Computed values

[EAM (force field)] Ag9Cu (P4/m), -1.5% biaxial strain in the (100) plane: volume = 16.5 Å³ per atom
[r2SCAN] C₂TiV₂ (Immm): volume = 11.1 Å³ per atom
[PET-OMAD-S (machine-learned potential)] Au₂Hg₂Pb₃Sb₄ (P3̄m1): volume = 27.3 Å³ per atom
[r2SCAN] TiSiC2 (P63mc), -0.75% uniaxial strain along [11-20]: volume = 11.7 Å³ per atom